Calculated properties

Compound  Symmetry  Theory  Result
Pb₃Sn₃Se₂S₄  No. 1  DFT (LDA)  cell volume V 310.2 Å³; number of formula units Z 1; volume per atom 25.85 Å³
MnP-type palladium monogermanide  -  DFT-r2SCAN  cell volume V (8 atoms) 129.1 Å³
α′-gallium(III) sulfide  No. 9  DFT-PBE  cell volume V 457.4 Å³; number of atoms in the cell 20
CsAuI₂  No. 141  DFT-r2SCAN  cell volume V (16 atoms) 767.0 Å³
Y₂PtO₅  No. 15  DFT-r2SCAN  cell volume V (32 atoms) 473.6 Å³; volume per atom 14.80 Å³
Pb₂Sc₁₂N₈S₃  No. 187  DFT-r2SCAN  cell volume V (Z = 1) 363.5 Å³; volume per atom 14.54 Å³
BiAlO₃  No. 54  MS1  cell volume V 270.4 Å³; number of atoms in the cell 20
Cd₂HgSTe₂  No. 156  DFT-PBEsol  cell volume V (Z = 1) 185.8 Å³
CsAg₂BiS₃  No. 14  r2SCAN+rVV10  cell volume V 733.0 Å³; number of atoms in the cell 28; volume per atom 26.18 Å³
Hf₂PdAg  No. 225  DFT-HSE06  cell volume V 304.7 Å³; number of formula units Z 4
Ba₂RhVO₆  No. 225  WC  cell volume V 491.7 Å³; number of formula units Z 4
Li₃Ni₄Al₃O₁₀  No. 10  r2SCAN+U  cell volume V 341.6 Å³; number of atoms in the cell 40; volume per atom 8.540 Å³